First-principles data

1. Ag1 Cd1 Cu1 Se4 Si1 (#82): HSE06+SOC σ<sub>aa</sub>/τ at zero doping and T = 900 K 0.0017 ×10¹⁸ per Ω m s, ratio of c-axis electrical conductivity to relaxation time at 900 K without doping 0.0015 ×10¹⁸ per Ω m s
2. Ca1 Co3 Si6 Sr2 (#12): DFT (r2SCAN) electronic DOS in a window of about ±0.4 eV centered on the Fermi energy 0.697 states/eV per atom, G<sub>Hill</sub> 59.57 GPa, VRH Young's modulus 147.8 GPa, Poisson's ratio (Voigt–Reuss–Hill average) 0.240, longitudinal sound velocity v<sub>l</sub> (polycrystalline) 6.370 km/s, transverse sound velocity v<sub>t</sub> of the polycrystalline aggregate 3.725 km/s
3. Ir1 Na1 S2 (#164): r2SCAN+D3(BJ) static k value 10.3
4. Pnma GeS(001) on P21/c TaON(100): r2SCAN+rVV10 W<sub>sep</sub> 0.379 J/m², shortest film–substrate distance 1.92 angstrom, interface dipole -0.0161 eV
5. Au2 Dy5 Sb1 (#140): DFT (r2SCAN) interband ε<sub>2</sub> at 0.5 eV 55, interband ε<sub>2</sub> at 0.75 eV 44, interband ε<sub>2</sub> at 1 eV 37, interband ε<sub>2</sub> at 1.25 eV 29, interband ε<sub>2</sub> at 1.5 eV 20, interband ε<sub>2</sub> at 2 eV 12
6. Ba2 F4 O3 W1 (#9), point defect V<sub>F</sub>, Wyckoff position 4a at (0.32, 0.46, 0.06), chemical potentials most favourable to the defect: r2SCAN with HSE06 band edges (remark: further charges may be stable) defect formation enthalpy with the Fermi energy at midgap -1.05 eV
7. Al1 Ni4 Zn3 (#139): hybrid DFT (HSE06) lowest optical phonon frequency at Γ (imaginary shown as negative) 157.4 cm⁻¹
8. Ag5 Al2 La1 (#71): DFT (r2SCAN) main component V<sub>zz</sub> of the EFG tensor at La -9.52 ×10²¹ V/m², asymmetry parameter of the electric field gradient at La 0.27, magnitude of e²qQ/h at the La site 47.4 MHz, highest La NQR frequency 10.1 MHz, main component V<sub>zz</sub> of the EFG tensor at Al -1.53 ×10²¹ V/m², asymmetry parameter of the electric field gradient at Al 0.76
9. Ga4BNP4 (Cm), (010) surface, 3.6 Å film: DFT (PBEsol) specific surface energy 0.54 J/m²
10. C<sub>22</sub>H<sub>18</sub>Br<sub>4</sub>O<sub>4</sub> (#12): r2SCAN+rVV10 hole eff. mass (b direction) 0.42 m_e, effective hole mass parallel to a 3.5 m_e
11. Co9 Mn2 Sc1 (#166): DFT (r2SCAN) magnitude of e²qQ/h at the Mn site 5.54 MHz, highest Mn NQR frequency 1.66 MHz
12. Lu4 O12 Zr3 (#2), n-type conduction: r2SCAN+SOC Seebeck coefficient at 900 K and a carrier concentration of 1e+18 cm⁻³ -740 μV/K, Seebeck coefficient at 900 K and a carrier concentration of 1e+19 cm⁻³ -542 μV/K, Seebeck coefficient at 900 K and a carrier concentration of 1e+20 cm⁻³ -345 μV/K, Seebeck coefficient at 900 K and a carrier concentration of 1e+21 cm⁻³ -155 μV/K